| Crystal | Space group | Theory | Result |
|---|---|---|---|
| paraelectric LiNbO3 | - | DFT (PBEsol) | unit cell volume (hexagonal axes) 316.5 Å³; number of atoms in the cell 30 |
| Th3Ge2 | P4/mbm | r²SCAN+rVV10 | unit-cell volume 262.8 Å³; number of atoms in the cell 10 |
| RbK2ScBr6 | R3 | MACE-MPA-0 (machine-learned potential) | cell volume V (hexagonal axes, Z = 3) 1191 Å³; volume per atom 39.70 Å³ |
| ZnSn2O5 | C2/c | MACE-MPA-0 (machine-learned potential) | volume of the conventional unit cell 459.4 Å³; number of atoms in the cell 32 |